DFT results

MgCdTe2 (space group Pmn21), Te-site vacancy, site 2a: 0 0.41 0.88
functional: HSE06
remark: further charges may be stable
transition level above valence band (+2/0): 1.16 eV
transition level below conduction band (+2/0): 1.19 eV
transition level above valence band (0/-2): 2.10 eV
transition level below conduction band (0/-2): 0.25 eV

BaMg2Si2O7 (space group C2/c)
functional: r2SCAN
electron Frohlich coupling: 3.02
electron polaron binding: 155 meV
electron polaron mass: 0.82 m_e
mean longitudinal polar phonon: 49 meV

Sr3Pd4Al4 (space group Immm)
functional: r2SCAN
bulk modulus: 75 GPa

largely disordered LaNb electrode on a-ZrO2, with 4.5 O/nm² at the interface
functional: r²SCAN with HSE06 band edges
remark: a learned potential made the glass; doubtful
hole barrier: 4.408 eV

Ba3V2N4 (space group Imma)
functional: HSE06
calculated band gap: 0.0 eV

HfPdSi (space group P21/m)
functional: r2SCAN
plasma frequency: 1.85 eV
rms Fermi velocity: 2.96 ×10⁵ m/s
resistivity times mean free path: 45.8 ×10⁻¹⁶ Ω m²
lowest plasma frequency: 1.41 eV
highest plasma frequency: 2.42 eV
resistivity times mean free path along best axis: 29.8 ×10⁻¹⁶ Ω m²

ScHfFe2Al4 (space group Pm)
functional: r2SCAN
states at the Fermi level per eV per atom of its element (Sc 3d): 0.59
states at the Fermi level per eV per atom of its element (Hf 5d): 0.59
states at the Fermi level per eV per atom of its element (Fe 3d): 0.84
states at the Fermi level per eV per atom of its element (Al 3p): 0.21

Al(NO3)(SeO4)·7H2O (space group P-1)
functional: r²SCAN+rVV10 shifted to the HSE06 gap
onset of direct absorption at 1 per μm: 6.74 eV
calculated onset above band gap: 0.83 eV
onset of direct absorption at 10 per μm: 6.79 eV
direct absorption at 589 nm: 0.00 per μm
efficiency of an ideal solar cell 0.5 μm thick by direct absorption: 0.0 %

SrLaGaO4 (space group I4mm), Ga-site vacancy
functional: r²SCAN with HSE06 band edges
emission width at 300 K (electron capture at charge -2): 0.51 eV

LaNi2GeAs (space group P4/nmm)
functional: PBEsol
phonon-limited resistivity at 300 K along the best direction: 20.52 μΩ cm
ratio of the highest to the lowest resistivity by direction: 1.41
phonon-limited resistivity at 77 K by Ziman's formula: 3.91 μΩ cm
rise of the phonon-limited resistivity with temperature at 300 K: 0.357 % per K
Drude lifetime of the electrons at 300 K: 11.5 fs
plasma energy in PBEsol: 4.32 eV

TiCo2Sn (space group P4/mmm), biaxially strained by +1% in the (001) plane, cell otherwise fixed
functional: r2SCAN
remark: without LO-TO splitting
top optical phonon: 305 cm⁻¹

delafossite CuCrO2(1-102) deposited on tetragonal ZnGa2Te4(100)
functional: r²SCAN+rVV10
work of separation: 0.31 J/m²
shortest distance across: 2.88 Å
interface dipole: 0.15 eV